Computed values

KCuNpS3 (Cmcm, orthorhombic)
functional: DFT-r2SCAN
cell volume (Z = 4): 571.4 Å³